formula & symmetry & case & functional & remark & result \\
\hline
Im-3m Fe(100) on Pnma CaSnO3(010) & - & - & r2SCAN+rVV10 & this method failed a lab check: work of separation & work of separation 2.07 J/m2 \\
Sc₃IrO & Cmcm & - & the Boltzmann equation for a metal (on r2SCAN's electron-phonon coupling, with PBEsol's spin-orbit correction) & - & electron mean free path λ at 300 K (r2SCAN, with any SOC correction) 3.0 nm; r2SCAN electron-phonon resistivity at 300 K, SOC-corrected where applicable 102.63 μΩ-cm; r2SCAN resistivity of a square wire of width 8 nm at 300 K, including any spin-orbit correction 92.9 μΩ-cm; Drude relaxation time at 300 K 11.5 fs; ρ_max/ρ_min over directions (r2SCAN, SOC-corrected where applicable) 2.16; ρph(300 K) along the best-conducting direction (r2SCAN, SOC-corrected where applicable) 73.84 μΩ-cm \\
C₆H₁₆AuBF₄N₄ & C2/c & - & r2SCAN+rVV10 & - & mean net atomic charge of N from Bader analysis -1.32 e; mean net atomic charge of H from Bader analysis 0.16 e; mean net atomic charge of Au from Bader analysis 0.18 e; mean net atomic charge of B from Bader analysis 2.52 e; mean net atomic charge of C from Bader analysis 0.59 e; mean net atomic charge of F from Bader analysis -0.87 e \\
C₁₃H₁₀IN₃O₇ & P1̄ & - & r2SCAN+rVV10 & - & mean net atomic charge of C from Bader analysis 0.24 e; mean net atomic charge of H from Bader analysis 0.29 e; mean net atomic charge of O from Bader analysis -0.81 e; mean net atomic charge of N from Bader analysis -0.16 e; mean net atomic charge of I from Bader analysis 0.17 e \\
Y(BH4)3 & Fm-3c & Mg on Y's site, in equilibrium with the phases into which the crystal would decompose & r2SCAN with HSE06 band edges & - & defect formation energy at the valence band maximum (q = +1) -0.09 eV; defect formation energy at the valence band maximum (q = -1) 6.47 eV \\
Pd₂AuSn₂ & P3̄m1 & - & DFT-r2SCAN & - & small-sphere absorption in water over the 400–700 nm range 19 μm²/μm³; small-sphere absorption in water over the 700–1350 nm range 3.4 μm²/μm³ \\
Ca₂Pd₄InAs₃ & P4̄m2 & - & DFT-r2SCAN & - & volume 19.6 Å^3/atom \\
BC8 Si & - & (110)-oriented surface, H-passivated thin film, t = 7.0 Å & DFT-HSE06 & - & E_vac − E_CBM 3.39 eV \\